First-principles data

In2PAs in P21/m
functional: PBEsol
unit cell volume: 216.3 Å³
number of atoms in the cell: 8

Au1 Ho6 Pt1 in Amm2, no. 38
functional: r²SCAN
unit cell volume (16 atoms): 436.5 Å³

WSTe in P-6m2
functional: HSE06+D3(BJ)
unit cell volume (6 atoms): 117.9 Å³

Au1 Ba2 Ga4 Zn3 in P-4m2, no. 115
functional: r²SCAN
unit cell volume: 222.2 Å³
number of atoms in the cell: 10
volume per atom: 22.22 Å³

Nowotny–Juza LiMgAs
functional: r²SCAN
unit cell volume: 233.2 Å³
number of atoms in the cell: 12

Ag2 Ni1 O4 Pd1 in P2/m, no. 10
functional: optPBE-vdW
unit cell volume: 104.9 Å³
number of atoms in the cell: 8
volume per atom: 13.11 Å³

Ag1 As2 Cu1 S2 in Pmn2₁, no. 31
functional: PET-OMat-S (machine-learned potential)
unit cell volume (Z = 2): 261.1 Å³

Ba1 La1 Zn4 in P6/mmm, no. 191
functional: PBEsol
unit cell volume (Z = 1): 145.3 Å³

As2 La4 Ni4 P1 Sb1 in Imm2, no. 44
functional: HSE06
unit cell volume (24 atoms): 499.2 Å³
volume per atom: 20.80 Å³

Al1 Li1 Rh2 in Fm-3m, no. 225
functional: PET-OMat-S (machine-learned potential)
unit cell volume (Z = 4): 207.4 Å³
volume per atom: 12.96 Å³

Br6 Ce1 Ga1 In2 in P2₁/c, no. 14
functional: r2SCAN+U
unit cell volume (Z = 2): 710.4 Å³

Na2CuMgF7 in Imma
functional: r²SCAN
unit cell volume: 526.2 Å³
number of formula units Z: 4

O4 P1 Ta1 in Cm, no. 8
functional: PBEsol
unit cell volume (12 atoms): 160.5 Å³

Cd7 Na6 S10 in Cm, no. 8
functional: r²SCAN
unit cell volume: 1088 Å³
number of atoms in the cell: 46

In1 La3 Ni8 in R3m, no. 160
functional: r²SCAN
unit cell volume (hexagonal axes): 564.5 Å³
number of atoms in the cell: 36
volume per atom: 15.68 Å³

F1 N1 Ta1 in P6₃/mmc, no. 194
functional: r²SCAN
unit cell volume: 216.4 Å³
number of atoms in the cell: 18

lanthanum zinc titanate in R-3, no. 148
functional: LDA
unit cell volume (hexagonal axes, 30 atoms): 355.5 Å³

Al1 As3 Ga7 N5 in P3m1, no. 156
functional: HSEsol
unit cell volume (Z = 1): 235.0 Å³

GeSb2STe3 in R3m
functional: rev-vdW-DF2
unit cell volume (hexagonal axes): 609.1 Å³
number of formula units Z: 3
volume per atom: 29.01 Å³

Ga4Al3N7 in R3m
functional: LDA
unit cell volume (hexagonal axes, Z = 3): 452.6 Å³

Li1 N6 Na1 in C2/m, no. 12
functional: r²SCAN
unit cell volume: 198.1 Å³
number of atoms in the cell: 16

Bi8 S1 Se3 in P3m1, no. 156
functional: r2SCAN+D3(BJ)
unit cell volume: 365.5 Å³
number of formula units Z: 1

Pt1 S1 Si1 in Pca2₁, no. 29
functional: OFR2
unit cell volume: 194.1 Å³
number of atoms in the cell: 12

N4 Ti1 Zn2 Zr1 in Pc, no. 7
functional: HSEsol
unit cell volume: 179.0 Å³
number of formula units Z: 2

Ag1 Cd1 Hf1 Pd1 in F-43m, no. 216
functional: PBEsol+SOC
unit cell volume (16 atoms): 280.0 Å³

zinc germanium dinitride in P2₁/c, no. 14
functional: PBE
unit cell volume: 198.6 Å³
number of formula units Z: 4
volume per atom: 12.41 Å³

As2 Mg6 Mn1 in P-62c, no. 190
functional: MACE-MPA-0 (machine-learned potential)
remark: not the ground state
unit cell volume (18 atoms): 362.1 Å³

Ba2 Ca1 H6 O16 P4 in P2₁/c, no. 14
functional: r²SCAN
unit cell volume (Z = 2): 682.1 Å³
volume per atom: 11.76 Å³

Bi6 S2 Se4 Te3 in C2/m, no. 12
functional: PET-MAD-S 1.6+D3(BJ) (machine-learned potential)
unit cell volume: 903.3 Å³
number of formula units Z: 2

Ge1 O4 Si1 in Pnc2, no. 30
functional: rigid-ion Morse (force field)
unit cell volume: 109.1 Å³
number of formula units Z: 2

Cr1 O4 Pt1 in Cmmm, no. 65
functional: r2SCAN+U
unit cell volume (Z = 2): 123.1 Å³
volume per atom: 10.26 Å³

Mg2 O7 Ta2 in C2/m, no. 12
functional: r²SCAN
unit cell volume (22 atoms): 297.6 Å³